Computed values

At the PBE level, CsCl-type CuSc shows a N(E) within ~0.2 eV of E$_{F}$ of 0.686 states/eV per atom and a Fermi-surface average of v$_{F}$ of 4.858 10⁵ m/s. According to PBEsol, CHfZr$_{2}$ (P6$_{3}$/mmc) (on the lattice of Zr2RuC) has a N(E) within ~0.2 eV of E$_{F}$ of 0.399 states/eV per atom. According to LDA, Pt (Fm-3m) (+1.5% biaxial strain in the (001) plane) has a N(E) within ~0.2 eV of E$_{F}$ of 1.792 states/eV per atom, a Fermi-surface average of v$_{F}$ of 4.245 10⁵ m/s, a ħω_p (directional average) of 8.840 eV, a basal-plane Drude plasma energy ħω_p of 8.822 eV, a c-axis unscreened plasma energy of 8.874 eV and an orientationally averaged ρλ figure of merit of 3.490 10⁻¹⁶ Ω m². Experimentally, unstrained Pt (Fm-3m) has a plasma energy of 6.6 eV (300 K, infrared Drude fit). Experimentally, unstrained Pt (fcc, Fm-3m) has a plasma energy of 5.15 eV (optical). According to PBEsol, gray tin (Sn) (-1% biaxial strain in the (001) plane) has a N(E) within ~0.2 eV of E$_{F}$ of 0.065 states/eV per atom, a Hill-averaged shear modulus G$_{H}$ of 22.25 GPa, an isotropic Young's modulus in the Voigt–Reuss–Hill (VRH) scheme of 57.23 GPa, a strain energy per atom of 1.664 meV per atom, an average in-plane normal stress (+ tensile, − compressive) of -0.577 GPa and a Poisson's ratio ν$_{H}$ in the Hill approximation of 0.286. Experimentally, unstrained Sn (I41/amd) has a Young's modulus of 44.3 GPa (298 K). Experimentally, unstrained Sn (beta (white tin), I41/amd) has a Poisson's ratio of 0.33. Experimentally, unstrained Sn (body-centred tetragonal, I41/amd) has a shear modulus of 19 GPa.